Calculations on the random-alloy phase of Co21GaHfB6 (Fm-3m, No. 225) with DFT (r2SCAN) yield a mean sizes of spin moments in atomic spheres (Co) of 1.41 μB, a mean sizes of spin moments in atomic spheres (Hf) of 0.17 μB and a mean sizes of spin moments in atomic spheres (B) of 0.09 μB.
With DFT (r2SCAN), we obtain for Ba2ZnF6 (I4/mmm, No. 139) a r2SCAN gap without the coupling of 5.71 eV.
With DFT (LDA), we obtain for CaCsSCl (R3m, No. 160) a lowest optical phonon at the zone centre (negative if imaginary) of 82.39 cm⁻¹.
With r2SCAN+rVV10 with HSE06 band edges, we obtain for orthorhombic TaVO5(010) contacted by tetragonal Sn(101) (remark: this method failed a lab check: a barrier's change between two metals on one substrate) an electron barrier of 0.02 eV and a hole barrier of 3.48 eV.
With DFT (r2SCAN), we obtain for TiNbFeCo (F-43m, No. 216) a site moments (Ti) of -0.45 μB, a site moments (Nb) of -0.19 μB, a site moments (Fe) of 1.57 μB and a site moments (Co) of 1.49 μB.
With DFT (r2SCAN), we obtain for CaNiGaSi (R3m, No. 160) a states at the Fermi level of 0.38 per eV per atom.
With r2SCAN+rVV10, we obtain for half-Heusler LiZnN(110)/orthorhombic GeS(100) a work of separation of 1.19 J/m², a shortest distance across of 1.93 Å and an interface dipole of -0.75 eV.
Calculations on MgZn2BeTe4 (Pc, No. 7) with DFT (r2SCAN) yield a formation energy of -0.64 eV per atom.
With HSE06 + spin-orbit coupling, we obtain for electrons in Sc2Te3 (Fddd) a highest power factor over relaxation time (300 K) of 11 ×10¹⁰ W/(m K² s), a highest power factor over relaxation time (600 K) of 28 ×10¹⁰ W/(m K² s) and a highest power factor over relaxation time (900 K) of 45 ×10¹⁰ W/(m K² s).
With r2SCAN+rVV10, we obtain for C9H7BrO2 (P1, No. 1) a bulk modulus of 14 GPa.
Calculations on α-Pt2Si(112)/zircon-type TaBO4(100) with r2SCAN+rVV10 (remark: this method failed a lab check: work of separation) yield a work of separation of 0.863 J/m².
With r2SCAN with the coupling to phonons, we obtain for HfTa6Mo5 (Immm) a Sommerfeld coefficient γ in r2SCAN of 31.24 mJ/(mol K²).
With DFT (r2SCAN), we obtain for RuNiAl2 (P4/mmm, No. 123) (+3% (100) biaxial strain, out-of-plane dimension fixed) a density of states within about 0.2 eV of the Fermi level of 0.233 states/eV per atom, a mean Fermi velocity of 6.202 10⁵ m/s, an energy relative to the unstrained cell of 31.09 meV/atom and a mean in-plane stress, positive in tension of 12.52 GPa.
With r2SCAN+DMFT at 600 K with a fixed double counting, we obtain for Fe4Ni3 (I4/mmm, No. 139) (double counting: fixed, bands: r2scan, kelvin: 600) a resistivity's change with a tenth of the assumed scattering rate of 7 %, a paramagnet's power factor at 600 K by DMFT of 0.2 μW/(cm K²) and a paramagnet's electronic thermal conductivity at 600 K by DMFT of 18.4 W/(m K).
With DFT (r2SCAN), we obtain for Ba2LaCo2TaO8 (P2/m) a Neel temperature of 151 K, a mean field temperature of 238 K, a Curie Weiss temperature of -256 K, a magnon bandwidth of 47 meV, a fastest magnon speed of 19 km/s and a slowest magnon speed of 11 km/s.
Calculations on Au4Ag2Cd3 (C2/m) (-2.4% biaxial strain in the (010) plane) with DFT (r2SCAN) yield a volume of 18.6 Å³ per atom.
Calculations on MnRhTeO6 (P-31c) (at 300 K) with r2SCAN+U yield a cubic forces at classical thermal displacements percent of harmonic of 14, a four phonon percent of heat carrying phonons scattering of 3 and a tunnelling percent of conductivity of 3.
With r2SCAN+rVV10, we obtain for TiAl(101) on rock salt-type CaO(110) a spacing of 2.45 Å.
Calculations on La2Pd4Ge3P (P-4m2, No. 115) with DFT (r2SCAN) (remark: metallic, and in good metals electrons carry most of the heat) yield a bulk over shear modulus of 3.36, a longitudinal sound speed of 4.45 km/s, a transverse sound speed of 2.06 km/s, a mean sound speed of 2.32 km/s, a Debye temperature of 258 K and a minimum lattice thermal conductivity of 0.66 W/(m K).
With hybrid DFT (HSE06), we obtain for the (201) surface of Y2Be2GeO7 (P-421m) (ending in half a plane of O over half a plane of O and O, from the bulk band edges) a surface ionization energy of 7.68 eV.
Calculations on ML α-In2Se3 (tetrahedral In down)/HfSiS with r2SCAN+rVV10 yield a unrelaxed work of separation of 0.292 J/m², a spacing of 3.121 Å, a work function of the contact of 4.711 eV and a change of vacuum level on adding the sheet of 1.280 eV.
With r2SCAN+U, we obtain for Cr8ZrTi7F48 (I4/mmm, No. 139) a density of 2.89 g/cm³ and an energy above competing phases of 75 meV/atom.
Calculations on FrCu2F6 (I4_1/amd, No. 141) with DFT (r2SCAN) yield a field gradient Vzz (Fr) of -8.53 ×10²¹ V/m², a field gradient's asymmetry (Fr) of 0.00, a field gradient Vzz (Cu) of -15.5 ×10²¹ V/m², a field gradient's asymmetry (Cu) of 0.05, a quadrupole coupling size (Cu) of 82.2 MHz and a highest NQR line (Cu) of 41.1 MHz.
With HSE06 + spin-orbit coupling, we obtain for hole carriers in IOF3 (P2_12_12_1, No. 19) a Seebeck coefficient at 900 K (doping 1e+18 per cm³) of 700 μV/K, a Seebeck coefficient at 900 K (doping 1e+19 per cm³) of 502 μV/K, a Seebeck coefficient at 900 K (doping 1e+20 per cm³) of 306 μV/K and a Seebeck coefficient at 900 K (doping 1e+21 per cm³) of 133 μV/K.
Calculations on AgSCN (C2/c) with DFT (r2SCAN) yield a gap slope with pressure of -132 meV/GPa, a computed gap slope with log volume of 2.61 eV, a computed least direct gap slope with log volume of 2.81 eV and a hydrostatic bulk modulus of 19.8 GPa.
With DFT (r2SCAN), we obtain for Cu4Ag2Au5 (C2/m, No. 12) an interband ε2 (0.5 eV) of 79, an interband ε2 (0.75 eV) of 24, an interband ε2 (1 eV) of 9.1, an interband ε2 (1.25 eV) of 4.4, an interband ε2 (1.5 eV) of 2.6 and an interband ε2 (2 eV) of 5.3.
With DFT (r2SCAN), we obtain for BiSc3(BO3)4 (R32) a gap slope with pressure of 28.3 meV/GPa, a computed gap slope with log volume of -4.37 eV and a hydrostatic bulk modulus of 155 GPa.
Calculations on HfSc2Zn3 (P4/mmm, No. 123) with PET-OMat-S (machine-learned potential) yield a lowest optical phonon at the zone centre (negative if imaginary) of 87.43 cm⁻¹.
Calculations on BaAgZnF6 (C2, No. 5) with DFT (r2SCAN) yield a hole mass (at 12° from a) of 6.9 m_e.
With r2SCAN with HSE06 band edges, we obtain for Sb on Sn's site in BaSnF6 (R-3) (in the growth that favours it most) a formation energy with Fermi level at valence band top (charge +1) of -4.99 eV and a formation energy with Fermi level at valence band top (charge -1) of 6.25 eV.
Calculations on trigonal SrMg2N2(10-11)/hexagonal MoSe2(0001), fit 2 with r2SCAN+rVV10 yield a work of separation of 0.523 J/m², a shortest distance across of 2.81 Å and an interface dipole of -1.22 eV.
Calculations on Mg3SiO4F2 (Pnma) (at 300 K) with DFT (r2SCAN) yield a median free path (heat carriers) of 37 nm, a median speed (heat carriers) of 4.4 km/s and a median lifetime (heat carriers) of 7.4 ps.